Calculated properties

## NiSi/β-Ga2O3(001) Schottky junction
r2SCAN with HSE06 band edges results
remark: this method failed its lab check
Φ_Bn: 0.51 eV
Φ_Bp: 3.67 eV